First-principles data

- In2Ga2Te3S3 in Cm: BEEF-vdW cell volume V 593.6 Å³, number of atoms in the cell 20, volume per atom 29.68 Å³
- Ag2In2Zr2Te5Se in Pm: PET-MAD-S 1.6 (machine-learned potential) unit cell volume 348.8 Å³, number of formula units Z 1
- LuScAsTe in R3m, no. 160: r²SCAN cell volume (hexagonal axes, Z = 3) 288.7 Å³
- Cd4SSe3 in R3m: LDA volume of the conventional unit cell (hexagonal axes, 24 atoms) 641.4 Å³, volume per atom 26.73 Å³